We ran r2SCAN+rVV10 with HSE06 band edges on a F$_\text{O}$ center in K$_{5}$AgO$_{2}$S [P4/mmm, No. 123] and found that its zero phonon line (hole capture at charge 0) is 2.06 eV, its relaxation energy (hole capture at charge 0) is 0.58 eV, its mean phonon energy (hole capture at charge 0) is 45 meV, its lower bound on the Huang Rhys factor (hole capture at charge 0) is 12.8, its classical barrier to nonradiative capture (hole capture at charge 0) is 0.95 eV and its emission peak if radiative (hole capture at charge 0) is 1.48 eV. We ran r2SCAN with HSE06 band edges on a Mn$_\text{Ga}$ center in Sr$_{6}$Y$_{2}$Ga$_{4}$O$_{15}$ [C2, No. 5] (Wyck. 4c, x/a = 0.01, y/b = 0.51, z/c = 0.23) (remark: further charges may be stable) and found that its zero phonon line (electron capture at charge +1) is 2.64 eV, its relaxation energy (electron capture at charge +1) is 1.51 eV, its mean phonon energy (electron capture at charge +1) is 70 meV, its classical barrier to nonradiative capture (electron capture at charge +1) is 0.21 eV, its emission peak if radiative (electron capture at charge +1) is 1.13 eV and its emission width at 300 K (electron capture at charge +1) is 0.82 eV. When a H$_\text{i}$ center in hafnium titanate (HfTiO$_{4}$) [P-1, No. 2] is calculated with HSE06 (remark: further charges may be stable), the zero phonon line (hole capture at charge 0) is 3.85 eV, the relaxation energy (hole capture at charge 0) is 0.95 eV, the mean phonon energy (hole capture at charge 0) is 84 meV, the lower bound on the Huang Rhys factor (hole capture at charge 0) is 11.3, the classical barrier to nonradiative capture (hole capture at charge 0) is 2.21 eV and the emission peak if radiative (hole capture at charge 0) is 2.90 eV. We ran r2SCAN with HSE06 band edges on a Ni$_\text{Sr}$ center in BaSr$_{2}$O$_{3}$ [P-3m1, No. 164] and found that its zero phonon line (hole capture at charge -1) is 3.06 eV, its relaxation energy (hole capture at charge -1) is 1.70 eV, its mean phonon energy (hole capture at charge -1) is 22 meV, its lower bound on the Huang Rhys factor (hole capture at charge -1) is 77.0, its classical barrier to nonradiative capture (hole capture at charge -1) is 0.27 eV and its emission peak if radiative (hole capture at charge -1) is 1.36 eV. We ran r2SCAN+rVV10 with HSE06 band edges on an I$_\text{Te}$ center in chalcopyrite silver aluminum telluride and found that its zero phonon line (hole capture at charge 0) is 1.57 eV, its relaxation energy (hole capture at charge 0) is 0.58 eV, its emission peak if radiative (hole capture at charge 0) is 0.99 eV and its emission width at 300 K (hole capture at charge 0) is 0.41 eV. We ran r2SCAN with HSE06 band edges on a Sb$_\text{W}$ center in tungsten trioxide (WO$_{3}$) [P2$_{1}$/c, No. 14] and found that its zero phonon line (electron capture at charge 0) is 2.12 eV. When a V$_\text{S}$ center in Zn$_{8}$Se$_{7}$S [F-43m, No. 216] is calculated with r2SCAN with HSE06 band edges, the zero phonon line (electron capture at charge +1) is 1.50 eV, the mean phonon energy (electron capture at charge +1) is 10 meV and the classical barrier to nonradiative capture (electron capture at charge +1) is 0.02 eV. We ran r2SCAN with HSE06 band edges on a V$_\text{Ir}$ center in ternary skutterudite Ge$_{3}$Ir$_{2}$S$_{3}$ (18f site at (0.0, 0.5, 0.75)) (remark: further charges may be stable) and found that its zero phonon line (hole capture at charge -2) is 0.85 eV, its relaxation energy (hole capture at charge -2) is 0.20 eV, its mean phonon energy (hole capture at charge -2) is 21 meV, its lower bound on the Huang Rhys factor (hole capture at charge -2) is 9.5, its classical barrier to nonradiative capture (hole capture at charge -2) is 0.52 eV and its emission peak if radiative (hole capture at charge -2) is 0.65 eV.